DFT results

Within r²SCAN+rVV10, the (001) surface of monoclinic Bi3Zn2Ca2 in C2/m (Ca-terminated, with Bi beneath) is found to have a direction-averaged surface stress (tensile positive) of 1.0 N/m.